First-principles data

PS$_{4}$V (C2/m)
functional: DFT (LDA)
total spin moment per formula unit: 0.00 μB